First-principles data

compound  space group  method  P–P nearest-neighbor distance [Å]  dNN(Ba–P) [Å]
BaP10  #36  r²SCAN  2.15  3.34